DFT results

With HSE06, we obtain for NdInO₃ (Pnma, No. 62) (remark: 4f moments left out) a total spin moment per formula unit of 0.00 μB.
With r2SCAN+rVV10, we obtain for InAlN₂ (Pna2₁, No. 33) a net moment per formula unit of 0.00 μB.
Calculations on CsNaBaBr4 (Pnma) with HSEsol yield a magnetic moment per formula unit of 0.00 μB.
With r2SCAN, we obtain for Cs₃BP₂ (C2/c, No. 15) a total magnetic moment of 0.00 μB per formula unit.
Calculations on BaNi₃As₂ (C2/m, No. 12) with r2SCAN yield a total spin moment per formula unit of 0.00 μB.
Calculations on LiV₆O₇ (C2/m, No. 12) with r2SCAN yield a magnetic moment of 0.00 μB/formula unit.
Calculations on CoC₂N₂S₂ (C2/m, No. 12) with HSEsol (remark: other calculations of this phase find no net moment) yield a magnetic moment of 1.00 μB/formula unit.
Calculations on Ba₈Bi₁₀O₂₇ (R3̄, No. 148) with r2SCAN yield a magnetic moment per formula unit of 0.00 μB.
With PBEsol+SOC, we obtain for FeRh (Pmma, No. 51) (remark: not the ground state) a total magnetic moment of 1.86 μB per formula unit.
With r2SCAN, we obtain for ZrTiCN (R3m, No. 160) a total spin moment per formula unit of 0.00 μB.
Calculations on Y₂GaTe (Cmcm, No. 63) with r2SCAN yield a net magnetic moment of 0.19 μB/formula unit.
Calculations on MnFe₂Pt (P6̄m2, No. 187) with PBE (remark: doubtful; another spin order may be lower) yield a net moment per formula unit of 2.65 μB.